[DFT-r2SCAN] AuGaS2 [Pc, #7]: distance to the next valence band = 0.71 eV
[r2SCAN+U] MnNaO4Rb2 [P2_1/m, #11]: elastic constant (C44) = 15.8 GPa, elastic constant (C55) = 22.4 GPa, elastic constant (C66) = 5.8 GPa, elastic constant (C15) = 1.2 GPa, elastic constant (C25) = 1.9 GPa, elastic constant (C35) = 7.2 GPa
[DFT-r2SCAN] AlAu4Ba2Sn3 [P-4m2, #115]: mean Bader charge (Ba) = 1.30 e, mean Bader charge (Au) = -1.20 e, mean Bader charge (Al) = 1.22 e, mean Bader charge (Sn) = 0.32 e
[HSE06 + SOC] In0.125Ga0.875As0.8125P0.1875/InAlP (In fraction 0.0625) heterojunction, strained to GaAs (001): electron barrier from the first layer into the second = -0.200 eV, hole barrier from the first layer into the second = 0.817 eV, calculated first layer's gap = 1.30 eV, calculated second layer's gap = 1.92 eV
[r2SCAN+rVV10 shifted to the HSE06 gap] Cl2N2S3 [P2_1, #4]: refractive index at long wavelengths = 2.32, electronic permittivity = 5.36, refractive index at 589 nm = 2.61, birefringence at long wavelengths = 0.306, birefringence at 589 nm = 0.425, onset of direct absorption at 1 per μm = 2.62 eV
[HSE06 + SOC] PbFCl-type ClLaO, conduction-band electrons: Seebeck coefficient at 600 K (doping 1e+18 per cm³) = -517 μV/K, Seebeck coefficient at 600 K (doping 1e+19 per cm³) = -321 μV/K, Seebeck coefficient at 600 K (doping 1e+20 per cm³) = -142 μV/K
[DFT-r2SCAN] Lu2OsPd [P4/mmm]: colour CIELAB (L*) = 77, colour CIELAB (a*) = -1, colour CIELAB (b*) = 5, colour CIELAB (C*) = 5
[r2SCAN shifted to the HSE06 gap] BaMgZnO3 [Cmcm]: refractive index at 589 nm (along a) = 1.95, refractive index at 589 nm (along b) = 1.96, refractive index at 589 nm (along c) = 1.95
[DFT-r2SCAN] Ge4La2PtRh3 [P-4m2, #115]: field gradient Vzz (La) = 3.76 ×10²¹ V/m², field gradient's asymmetry (La) = 0.05, quadrupole coupling size (La) = 18.7 MHz, highest NQR line (La) = 4.02 MHz
[DFT-r2SCAN] Nb4In2CN [P-3m1]: wavelength (dip in reflectance) = 560 nm, reflectance (dip in reflectance) = 47 %
[HSEsol] Co3Fe8MnNi4 [P4mm, #99]: net magnetic moment = 2.20 μB per atom
[DFT-r2SCAN] GdRhPO [P4/nmm]: net magnetic moment = 0.00 μB per atom
[DFT-r2SCAN] Mg4O3S2Sr [Cm, #8]: highest zone-centre vibration of the computed cell = 571.8 cm⁻¹
[DFT-r2SCAN] B2N2NiRhY2 [P-4m2, #115]: plasma frequency = 4.29 eV, rms Fermi velocity = 5.04 ×10⁵ m/s, resistivity times mean free path = 14.6 ×10⁻¹⁶ Ω m², lowest plasma frequency = 4.03 eV, highest plasma frequency = 4.78 eV, resistivity times mean free path along best axis = 13.6 ×10⁻¹⁶ Ω m²
[DFT-HSE06] Cu3MnS4 [Pmn2_1, #31]: calculated gap of one spin = 2.78 eV
[r2SCAN+rVV10] ordered Mg0.25Hg0.75Se [I-42m, #121]: nearest neighbours (Mg–Se) = 2.57 Å, nearest neighbours (Hg–Se) = 2.66 Å